Calculated properties

compound; space group; method; long-wavelength refractive index; ε∞; n at 589 nm; Abbe number; absorption threshold for vertical transitions at α = 1 μm⁻¹ [eV]; theoretical excess of the optical onset over the energy gap [eV]
Cr2Ge3Mn3O12; Ia-3d; r2SCAN+U shifted to the HSE06 gap; 1.94; 3.77; 1.98; 36; 4.55; 0.90